DFT results

Fe7InCN [#216] by MACE-MPA-0 (machine-learned potential) => volume of the conventional unit cell 449.2 Å³, number of atoms in the cell 40, volume per atom 11.23 Å³
BaRh3Cd2 [#191] by r2SCAN => volume of the conventional unit cell 123.0 Å³, number of formula units Z 1
BaCd3F8 [#221] by PBEsol => volume of the conventional unit cell 174.2 Å³, number of formula units Z 1
CuPo [#216] by optB88-vdW => volume of the conventional unit cell 236.4 Å³, number of formula units Z 4